Calculations on orthorhombic Nb2TaGeO8 [Pmm2, no. 25] with DFT-PBEsol yield a volume of the conventional unit cell of 126.0 Å³, a number of formula units Z of 1 and a volume per atom of 10.50 Å³. Calculations on tetragonal Sn2HgN2 [P4mm, no. 99] with DFT-PBEsol yield a volume of the unit cell (Z = 1) of 98.37 Å³. With DFT-r2SCAN, we obtain for monoclinic KFe2Co2As4 [P2/m, no. 10] a unit cell volume of 205.0 Å³, a number of formula units Z of 1 and a volume per atom of 22.78 Å³. Calculations on rhombohedral potassium tantalate (KTaO3) [R-3, no. 148] with BLYP yield a conventional cell volume (hexagonal axes) of 486.0 Å³, a number of formula units Z of 6 and a volume per atom of 16.20 Å³. Calculations on tetragonal W2VMo3Cr2 [I4mm, no. 107] with MACE-MPA-0 (machine-learned potential) yield a unit-cell volume of 233.2 Å³ and a number of formula units Z of 2. Calculations on tetragonal Ti2RuCu [P4mm, no. 99] with PET-OMat-S (machine-learned potential) yield a unit cell volume of 58.44 Å³, a number of formula units Z of 1 and a volume per atom of 14.61 Å³. With DFT-HSE06, we obtain for K2CuI [Cmcm] a volume of the conventional unit cell (16 atoms) of 667.9 Å³. With PET-OMat-S (machine-learned potential), we obtain for Ag7Mn [P-1] a cell volume (8 atoms) of 140.0 Å³ and a volume per atom of 17.51 Å³. Calculations on cubic Sm4NiGa6Al6 [Im-3m, no. 229] with DFT-PBE yield a cell volume V (34 atoms) of 656.5 Å³. Calculations on BiSb3Se3Te3 [R3m] with PBE+D3(BJ) yield a volume of the conventional unit cell (hexagonal axes, Z = 3) of 875.6 Å³. With DFT-PBEsol, we obtain for Cs2NiBi2 [Cmcm] a volume of the conventional unit cell of 753.9 Å³, a number of formula units Z of 4 and a volume per atom of 37.70 Å³. Calculations on rock-salt aluminum phosphide [Fm-3m, no. 225] with DFT (LDA) yield a unit cell volume (8 atoms) of 125.2 Å³. With PET-OMAD-S (machine-learned potential), we obtain for La3RuSi [Pm-3m] a volume of the conventional unit cell of 151.8 Å³, a number of atoms in the cell of 5 and a volume per atom of 30.36 Å³. With DFT-r2SCAN, we obtain for hexagonal ScCo6Si4 [P-6m2, no. 187] a unit cell volume (11 atoms) of 128.9 Å³ and a volume per atom of 11.72 Å³. Calculations on tetragonal W7Mo [P-4m2, no. 115] with DFT-r2SCAN yield a unit cell volume (8 atoms) of 129.3 Å³. Calculations on Pb2RuSnO6 [P4/mmm] with DFT-PBE yield a unit cell volume (10 atoms) of 133.7 Å³. With revTPSS, we obtain for cubic TaRu2Ti [Fm-3m, no. 225] a unit cell volume (16 atoms) of 238.3 Å³ and a volume per atom of 14.89 Å³. Calculations on monoclinic InAl2GaP2Sb2 [Pm, no. 6] with DFT (LDA) yield a cell volume V of 199.9 Å³ and a number of atoms in the cell of 8. With PET-OMat-S (machine-learned potential), we obtain for K2PtH6 [Fm-3m] a unit-cell volume (Z = 4) of 552.9 Å³ and a volume per atom of 15.36 Å³. With PET-OMAD-S (machine-learned potential), we obtain for MgZnCd8Se10 [Pm] a cell volume of 547.0 Å³ and a number of formula units Z of 1. With DFT-PBEsol, we obtain for monoclinic Ti3Nb3C2As2 [Cm, no. 8] a unit cell volume of 277.1 Å³, a number of atoms in the cell of 20 and a volume per atom of 13.85 Å³. With SevenNet-0+D3(BJ) (machine-learned potential), we obtain for triclinic C4H5N3O5 [P-1, no. 2] a volume of the unit cell (Z = 2) of 343.0 Å³. Calculations on orthorhombic Ni13Pt3 [Amm2, no. 38] with DFT-r2SCAN yield a unit-cell volume (Z = 2) of 370.6 Å³ and a volume per atom of 11.58 Å³. Calculations on monoclinic VMo2S4 [C2/m, no. 12] with DFT-r2SCAN yield a cell volume of 231.4 Å³ and a number of atoms in the cell of 14.